DFT results

With DFT-r2SCAN, we obtain for AuGe4La2Pd3 in P-4m2 a calculated band gap of 0.00 eV.

With r²SCAN+U, we obtain for ordered Cd0.5Zn0.5NiPtO4 in C2221 a calculated band gap of 1.97 eV.

With DFT-HSE06, we obtain for La2ScTe in Cmme a calculated band gap of 0.00 eV.

With HSE06@PBE, we obtain for a sheet of SnHgSe2 a calculated band gap of 0.93 eV.

With DFT-HSE06, we obtain for CuPS in Pnma a calculated band gap of 0.57 eV.

Calculations on Co2Ge2Ni in P3m1 with DFT-HSE06 yield a calculated band gap of 0.00 eV.

With vdW-DF2, we obtain for BO5PPb in P3121 (at 3 GPa) a calculated band gap of 4.58 eV.

Calculations on ordered AlP0.25As0.75 in P-4m2 (+3% biaxial strain in the (001) plane, other dimensions held) with PBEsol+D3(BJ) yield a calculated band gap of 1.23 eV.

Calculations on Ca2YPaSb4 in P2/m with r²SCAN+rVV10 yield a calculated band gap of 0.39 eV.

With DFT-r2SCAN, we obtain for AlCrMn2 in P4/mmm a calculated band gap of 0.00 eV.

Calculations on Br4GeTl2 in C2/m with DFT-HSE06 yield a calculated band gap of 2.19 eV.

Calculations on Ag2Si2Sr in I4/mmm (-1% biaxial strain in the (001) plane) with optB88-vdW yield a calculated band gap of 0.00 eV.

With r²SCAN+rVV10, we obtain for Cl7Cu2K2Rb in I4/mmm a calculated band gap of 0.00 eV.

Calculations on Cl6LiTc in C2/m with rVV10 yield a calculated band gap of 0.00 eV.

Calculations on AlCr6P in Pm-3 with DFT-HSE06 yield a calculated band gap of 0.00 eV.

With HSE12s, we obtain for AlLaZn in Imm2 a calculated band gap of 0.00 eV.